compound & symmetry & method & interband ε2 (0.5 eV) & interband ε2 (0.75 eV) & interband ε2 (1 eV) & interband ε2 (1.25 eV) & interband ε2 (1.5 eV) & interband ε2 (2 eV) \\
\hline
Au3Ga & Cmcm & r²SCAN & 76 & 71 & 58 & 35 & 28 & 18 \\